Computed values

Crystal & Space group & Functional & Result \\
\hline
Cu$_3$NiY$_4$Si$_4$ & P-6m2, No. 187 & GGA-PBEsol & density 5.54 g/cm^3; density of states at the Fermi level 0.28 per eV per atom \\
NiYB$_4$ & Cmmm, No. 65 & r²SCAN & density 5.49 g/cm^3; energy above the lowest-energy combination of other phases 66 meV per atom; cohesion energy 6.16 eV atom⁻¹; density of states at the Fermi level 0.33 per eV per atom \\
IrTi$_6$Ge & Pm-3, No. 200 & r²SCAN & density 7.25 g/cm^3; energy above the lowest-energy combination of other phases 33 meV per atom; cohesion energy 5.41 eV atom⁻¹; density of states at the Fermi level 1.17 per eV per atom \\
PtLi$_2$O$_3$ & C2/m, No. 12 & r²SCAN & density 7.67 g/cm^3; cohesion energy 4.39 eV atom⁻¹ \\
Sn$_2$K & P-3m1, No. 164 & r²SCAN & density 4.17 g/cm^3; cohesion energy 2.68 eV atom⁻¹; density of states at the Fermi level 0.46 per eV per atom \\
Al$_2$NiLu & Cmcm, No. 63 & GGA-PBE & density 6.99 g/cm^3; energy above the lowest-energy combination of other phases -39 meV per atom; cohesion energy 4.59 eV atom⁻¹; density of states at the Fermi level 0.42 per eV per atom \\
TlAuAs$_2$ & C2/m, No. 12 & r²SCAN & density 8.33 g/cm^3; energy above the lowest-energy combination of other phases 45 meV per atom; density of states at the Fermi level 0.10 per eV per atom \\
AlMoMn$_2$ & Fm-3m, No. 225 & r²SCAN & density 6.68 g/cm^3; cohesion energy 4.06 eV atom⁻¹; density of states at the Fermi level 0.408 per eV per atom \\
Zn$_3$Cd$_{12}$Hg$_2$La$_2$ & C2/m, No. 12 & r²SCAN & density 9.01 g/cm^3; energy above the lowest-energy combination of other phases 36 meV per atom \\
Co$_2$BaO$_3$ & Cmc2$_1$, No. 36 & r2SCAN+U+rVV10 & density 5.68 g/cm^3; energy above the lowest-energy combination of other phases 30 meV per atom \\
Bi$_2$F$_9$ & R-3, No. 148 & r2SCAN+rVV10 & density 3.58 g/cm^3; energy above the lowest-energy combination of other phases 67 meV per atom; cohesion energy 3.23 eV atom⁻¹ \\
FeBaN & P4/nmm, No. 129 & r2SCAN+rVV10 & density 5.84 g/cm^3; energy above the lowest-energy combination of other phases 357 meV per atom; cohesion energy 4.25 eV atom⁻¹; density of states at the Fermi level 0.49 per eV per atom \\
Au$_3$Cs$_3$SbP & R3m, No. 160 & r²SCAN & density 6.67 g/cm^3; energy above the lowest-energy combination of other phases -72 meV per atom; cohesion energy 2.88 eV atom⁻¹ \\
Cd$_2$Pt & Fm-3m, No. 225 & r²SCAN & density 10.74 g/cm^3; cohesion energy 2.90 eV atom⁻¹; density of states at the Fermi level 0.282 per eV per atom \\
CsFeCr2O8 & P-3 & r2SCAN+U & density 3.49 g/cm^3; energy above the lowest-energy combination of other phases -30 meV per atom \\
delafossite InAgO$_2$ & R-3m, No. 166 & r²SCAN & density 7.17 g/cm^3; energy above the lowest-energy combination of other phases -31 meV per atom; cohesion energy 3.98 eV atom⁻¹ \\
YSc2I4Br2 & P-3m1 & r2SCAN+rVV10 & density 4.94 g/cm^3; energy above the lowest-energy combination of other phases 78 meV per atom; cohesion energy 3.86 eV atom⁻¹; density of states at the Fermi level 0.66 per eV per atom \\
FeNaF$_3$ & Cmcm, No. 63 & GGA-PBE & density 3.68 g/cm^3; energy above the lowest-energy combination of other phases 73 meV per atom; cohesion energy 4.13 eV atom⁻¹ \\
Sn$_3$Zr$_5$Ge & P6$_3$/mcm, No. 193 & GGA-PBE & density 7.55 g/cm^3; energy above the lowest-energy combination of other phases -54 meV per atom; cohesion energy 5.63 eV atom⁻¹; density of states at the Fermi level 0.55 per eV per atom \\
CuBa$_2$O$_2$I$_2$ & C2/m, No. 12 & r2SCAN+rVV10 & density 5.03 g/cm^3; cohesion energy 4.40 eV atom⁻¹ \\
LaB$_2$C$_2$ & I4/mcm, No. 140 & r²SCAN & density 5.28 g/cm^3; energy above the lowest-energy combination of other phases -85 meV per atom; cohesion energy 6.82 eV atom⁻¹; density of states at the Fermi level 0.15 per eV per atom \\
Ir$_3$CeB$_2$ & P6/mmm, No. 191 & r²SCAN & density 15.04 g/cm^3; cohesion energy 7.04 eV atom⁻¹; density of states at the Fermi level 0.37 per eV per atom \\
Rb2BaCdF6 & P21 & r²SCAN & density 4.47 g/cm^3; cohesion energy 4.13 eV atom⁻¹ \\
MoFe$_3$Sr$_4$O$_{12}$ & C2/m, No. 12 & r2SCAN+U & density 5.42 g/cm^3; energy above the lowest-energy combination of other phases 60 meV per atom \\
spinel Rh$_2$MgO$_4$ & - & r2SCAN+rVV10 & density 6.31 g/cm^3; energy above the lowest-energy combination of other phases 12 meV per atom; cohesion energy 5.08 eV atom⁻¹ \\
Bi$_2$PbCa & P4/mmm, No. 123 & r2SCAN+rVV10 & density 9.18 g/cm^3; energy above the lowest-energy combination of other phases 44 meV per atom; cohesion energy 3.03 eV atom⁻¹; density of states at the Fermi level 0.56 per eV per atom \\
Mn$_3$Li$_7$P$_5$ & C2, No. 5 & r²SCAN & density 2.49 g/cm^3; energy above the lowest-energy combination of other phases 61 meV per atom; cohesion energy 3.21 eV atom⁻¹; density of states at the Fermi level 0.26 per eV per atom \\
Co$_2$TaHf & Fm-3m, No. 225 & GGA-PBEsol & density 13.66 g/cm^3; density of states at the Fermi level 0.84 per eV per atom \\
Cr$_3$MnZn$_2$O$_8$ & C2, No. 5 & r²SCAN & density 5.38 g/cm^3; cohesion energy 5.01 eV atom⁻¹ \\
Lu4Rh7Ge6 & Im-3m & GGA-PBE & density 10.70 g/cm^3; energy above the lowest-energy combination of other phases -68 meV per atom; cohesion energy 5.58 eV atom⁻¹; density of states at the Fermi level 0.48 per eV per atom \\
CuMn & P4/nmm, No. 129 & r2SCAN+rVV10 & density 7.70 g/cm^3; cohesion energy 3.81 eV atom⁻¹; density of states at the Fermi level 0.44 per eV per atom \\
InSiI$_5$ & P2$_1$/m, No. 11 & r2SCAN+rVV10 & density 4.56 g/cm^3; energy above the lowest-energy combination of other phases 49 meV per atom; cohesion energy 2.56 eV atom⁻¹ \\